With HSE06 + SOC, we obtain for hole transport in cubic WO3 a Seebeck coefficient at 300 K (doping 1e+18 per cm³) of 765 μV/K, a Seebeck coefficient at 300 K (doping 1e+19 per cm³) of 566 μV/K, a Seebeck coefficient at 300 K (doping 1e+20 per cm³) of 368 μV/K and a Seebeck coefficient at 300 K (doping 1e+21 per cm³) of 170 μV/K. With HSE06 + SOC, we obtain for hole transport in Ag3 F8 P1 (C222, orthorhombic) (remark: The holes are so heavy that they may hop rather than move in bands, which the calculation assumes) a Seebeck coefficient at 300 K (doping 1e+18 per cm³) of 773 μV/K, a Seebeck coefficient at 300 K (doping 1e+19 per cm³) of 574 μV/K, a Seebeck coefficient at 300 K (doping 1e+20 per cm³) of 376 μV/K and a Seebeck coefficient at 300 K (doping 1e+21 per cm³) of 183 μV/K. With r2SCAN + SOC, we obtain for holes in Cd2B2O5 (P-1) a Seebeck coefficient at 300 K (doping 1e+18 per cm³) of 754 μV/K, a Seebeck coefficient at 300 K (doping 1e+19 per cm³) of 556 μV/K, a Seebeck coefficient at 300 K (doping 1e+20 per cm³) of 357 μV/K and a Seebeck coefficient at 300 K (doping 1e+21 per cm³) of 159 μV/K. Calculations on conduction-band electrons in SrC2O4·H2O (P-1, triclinic) with r2SCAN + SOC yield a Seebeck coefficient at 300 K (doping 1e+18 per cm³) of -684 μV/K, a Seebeck coefficient at 300 K (doping 1e+19 per cm³) of -486 μV/K, a Seebeck coefficient at 300 K (doping 1e+20 per cm³) of -290 μV/K and a Seebeck coefficient at 300 K (doping 1e+21 per cm³) of -112 μV/K.